Computed values

r2SCAN gives Au5Sn (Au → Pt substitution at 6 of 20 Au sites) (remark: it fails the test of stability) a relative volume of formation of -4.73 %, a heat of formation (ΔH_form) of -0.0905 eV/atom and a signed distance to the convex hull of competing phases (negative if stable) of 0.15 eV/atom.
r2SCAN predicts that AgAl with 2 of 10 Ag atoms replaced by Zn and 2 of 10 Al atoms by Sb (remark: it fails the test of stability) has a relative volume of formation of -1.53 %, a heat of formation (ΔH_form) of 0.0627 eV/atom and a signed distance to the convex hull of competing phases (negative if stable) of 0.13 eV/atom.